- tetragonal Ba2SnO4(001)/hexagonal WSe2(0001) junction: r2SCAN+rVV10 with HSE06 band edges valence band offset (film relative to the substrate) -0.166 eV, conduction band offset (film relative to the substrate) 2.84 eV
- Y2Ni4In3 [P-3m1, trigonal], on the lattice of Y2Pd4In3: r2SCAN+rVV10 density of states within about 0.2 eV of the Fermi energy 0.675 states/eV per atom
- MoRh [P4/mmm, tetragonal]: PBEsol+SOC density of states within about 0.2 eV of the Fermi energy 0.537 states/eV per atom, Fermi-surface average of vF 7.044 10⁵ m/s
- Si(001) with an IrSi overlayer, with Mg segregation: r2SCAN interfacial energy 1.06 J/m²